Calculated properties

compound; space group; system; method; result
hexagonal Ti3B4C; P6_3/mmc; spin-orbit: if heavy; r2SCAN; resistivity at 300 K of a square wire 8 nm wide in r2SCAN, with any correction for spin-orbit coupling 29.8 μΩ cm
monoclinic Ag3As11; Cm; -; r²SCAN+rVV10 shifted to the HSE06 gap; "refractive index at 589 nm (at 16° from c) 4.67; refractive index at 589 nm (along b) 4.65; refractive index at 589 nm (at 14° from a) 4.85"